P-421c Pd4S(001) on I-4 ZnGa2S4(100) / r2SCAN+rVV10 (remark: this method failed a lab check: work of separation) / separation work 1.77 J m⁻²
P42/mnm CoGa3(001) on Im-3m Fe(100), fit 2 / r2SCAN+rVV10 / separation work 3.88 J m⁻² / smallest cross-interface atomic separation 2.39 angstrom / V_CPD 0.724 eV
P21/c Pd7Se2(001) on P63/mmc WSe2(0001) / r2SCAN+rVV10 (remark: this method failed a lab check: work of separation) / separation work 0.82 J m⁻²
film of spinel Co3O4 (110) on tetragonal SnO2 (100) / r2SCAN+rVV10 / separation work 1.46 J m⁻² / smallest cross-interface atomic separation 1.79 angstrom / interfacial dipole -1.06 eV
film of hexagonal Tm (0001) on trigonal Li2ZrF6 (10-11), coincidence cell 2 / r2SCAN+rVV10 (remark: this method failed a lab check: work of separation) / separation work 1.10 J m⁻²
film of tetragonal Sr2TiO4 (001) on hexagonal SrAgP (10-10) / r2SCAN+rVV10 / separation work 0.60 J m⁻² / smallest cross-interface atomic separation 2.26 angstrom / interfacial dipole -1.29 eV
film of tetragonal CdGeAs2 (101) on tetragonal CdSnP2 (101), coincidence cell 2 / r2SCAN+rVV10 / separation work 1.55 J m⁻² / min. cross-interface atomic distance 2.34 angstrom / interfacial dipole -0.06 eV
film of hexagonal Be (0001) on tetragonal SnO2 (100) / r2SCAN+rVV10 (remark: this method failed a lab check: work of separation) / separation work 2.70 J m⁻²
film of fcc Pt (111) on orthorhombic YCuS2 (100) / r2SCAN+rVV10 (remark: this method failed a lab check: work of separation) / separation work 1.80 J m⁻²
film of hexagonal ZrB2 (11-20) on orthorhombic LaInO3 (110) / r2SCAN+rVV10 (remark: this method failed a lab check: work of separation) / separation work 2.76 J m⁻²
film of α2-Ti3Al (0001) on hexagonal Si3N4 (10-10) / r2SCAN+rVV10 (remark: this method failed a lab check: work of separation) / separation work 3.64 J m⁻²
film of cubic V3Ge (100) on spinel MgIn2S4 (100) / r2SCAN+rVV10 (remark: this method failed a lab check: work of separation) / separation work 2.59 J m⁻²
Mo (110)/Al2O3 (01−12) (corundum structure) / r2SCAN+rVV10 (remark: this method failed a lab check: a work of adhesion's change between two substrates) / ideal work of separation (W_sep) 1.82 J m⁻² / work of adhesion (lesser of the work of separation and twice the metal surface energy) 1.82 J m⁻² / contact angle 117 deg
film of cubic NaCl (110) on orthorhombic CsS (011) / r2SCAN+rVV10 / separation work 0.390 J m⁻² / smallest cross-interface atomic separation 2.90 angstrom / interfacial dipole 1.45 eV
film of orthorhombic AlInN2 (010) [wurtzite (10-10)] on orthorhombic SrH2 (001) / r2SCAN+rVV10 / separation work 1.44 J m⁻² / smallest cross-interface atomic separation 1.84 angstrom / interfacial dipole 1.68 eV
film of AuCu3-type TmIn3 (111) on fcc Cu (111) / r2SCAN+rVV10 / separation work 2.50 J m⁻² / smallest cross-interface atomic separation 2.59 angstrom / V_CPD -0.846 eV